Simulation summary

Within DFT-r2SCAN, Pd3InSb2 (space group Cmcm) is found to have a L* (CIELAB colour) of 84, an a* of -1, a colour coordinate b* of 7 and a C* value in CIELAB color space of 7. Ni2HfAl (space group P6_3/mmc, no. 194) was studied in DFT-r2SCAN, where its L* (CIELAB colour) equals 70, its a* equals 1, its colour coordinate b* equals -4 and its C* value in CIELAB color space equals 4. Within DFT-r2SCAN, BaMg2 (space group Fd-3m, no. 227) is found to have a L* (CIELAB colour) of 82, an a* of 7, a colour coordinate b* of 8 and a C* value in CIELAB color space of 10. Ba2PtSb3 (space group Fmmm) was studied in r2SCAN+rVV10, where its L* (CIELAB colour) equals 72, its a* equals 2, its colour coordinate b* equals -1 and its C* value in CIELAB color space equals 2. SrAuZn11 (space group C2/m, no. 12) was studied in DFT-r2SCAN, where its L* (CIELAB colour) equals 88, its a* equals 0.00, its colour coordinate b* equals 0.00 and its C* value in CIELAB color space equals 1. VRhAu (space group Cmcm) was studied in DFT-r2SCAN, where its L* (CIELAB colour) equals 83, its a* equals 1, its colour coordinate b* equals 0.00 and its C* value in CIELAB color space equals 1. Within DFT-r2SCAN, LaPtSiN (space group P4/nmm, no. 129) is found to have a L* (CIELAB colour) of 62, an a* of 0.00, a colour coordinate b* of 2 and a C* value in CIELAB color space of 2. La8Al2Ge (space group C2/m) was studied in DFT-r2SCAN, where its L* (CIELAB colour) equals 83, its a* equals 0.00, its colour coordinate b* equals 1 and its C* value in CIELAB color space equals 1.